Computed values

When a 2D sheet of germanium monophosphide (bilayer, 0° twist, P atop Ge) is calculated with rVV10, the electron affinity is 4.99 eV.
We ran DFT-LDA on Zn2GeSiSb3P (P1) and found that its volume per atom is 24.8 Å^3/atom.
When Cr1 Ga2 Te4 (P-3m1, No. 164) is calculated with r²SCAN+rVV10, the magnetic polarization J is 0.21 T and the spin polarisation at the Fermi level is 61 %.
We ran r²SCAN+rVV10 on Ir1 La4 S3 (Cmmm, No. 65) and found that its calculated fundamental gap including spin–orbit effects is 0.00 eV.
We ran r2SCAN meta-GGA on Hf1 Ni1 Pt1 (P4/nmm, No. 129) (remark: metallic, and in good metals electrons carry most of the heat) and found that its Pugh's ratio B/G is 3.18, its P-wave velocity VP is 4.35 km s⁻¹, its shear sound velocity is 2.05 km s⁻¹, its Debye sound velocity vD is 2.30 km s⁻¹, its Debye temperature θD is 272 K and its κ_min is 0.74 W/m-K.
We ran r2SCAN meta-GGA on the Pr2 Tl1 (001) surface (Pmmn, No. 59) (outermost layer PrTl, subsurface PrTl and, on the other side, outermost layer 2 Pr, subsurface Pr) and found that its surface energy averaged over both terminations is 0.97 J/m² and its mean surface stress (fxx + fyy)/2 (tension positive) is 0.7 N/m.
We ran rVV10 on Hf3S2Se3Te (P3m1) (-2.4% biaxial strain in the (0001) plane, other dimensions held) (remark: without LO-TO splitting) and found that its highest-frequency Γ mode without LO–TO splitting is 303 cm-1.
When As8 O18 Zr1 (C2/c, No. 15) is calculated with r2SCAN meta-GGA, the electronic band gap at the r2SCAN level without SOC is 3.90 eV.
Experiment gives Al2SiO5 (P-1) a bulk modulus of 189 GPa (kyanite, isothermal, Birch-Murnaghan fit with pressure derivative 2.4, poorly constrained, synchrotron powder X-ray diffraction). We ran r2SCAN meta-GGA on kyanite (Al2SiO5) and found that its compression modulus is 192 GPa.
We ran r2SCAN meta-GGA on the sillenite-type bismuth silicon oxide (110) surface and found that its surface formation energy is 0.56 J/m².
When Ba2CaWO6 (Fm-3m) is calculated with r2SCAN meta-GGA, the compression modulus is 125 GPa.
When K1 O6 Y6 (I4/mmm, No. 139) is calculated with r²SCAN+rVV10, the net magnetic moment μ is 0.00 μB/atom.
We ran r²SCAN+rVV10 on Fm-3m rubidium oxide (100)/Fd-3m silicon (111), coincidence cell 3 and found that its shortest interfacial contact distance is 3.48 Å.
We ran DFT-LDA on a 2D sheet of Al1 Cr1 Se3 (P21/m, No. 11) (N = 2 layers) and found that its maximum atom-resolved spin moment is 2.776 μ_B and its hole effective mass mh* harmonically averaged over directions is 1.456 m_e.
We ran r2SCAN meta-GGA on Cr1 Cu1 S4 Ti1 (P2/m, No. 10) and found that its Vzz at the Cr nucleus is 1.08 ×10²¹ V/m², its asymmetry parameter η of the Cr EFG tensor is 0.46, its modulus of the chromium nuclear quadrupole coupling e²Qq/h is 3.90 MHz, its position of the highest-frequency peak in the chromium NQR spectrum is 2.02 MHz, its Vzz at the Ti nucleus is 1.40 ×10²¹ V/m² and its asymmetry parameter η of the Ti EFG tensor is 0.55.
When K1 O3 Ru1 (Pm-3m, No. 221) is calculated with HSE06 hybrid DFT, the calculated smallest direct band-gap energy Eg,dir is 1.41 eV.